At the r2SCAN level, CsBaHg4 (P6/mmm) shows an atomic volume of 36.6 Å³/atom.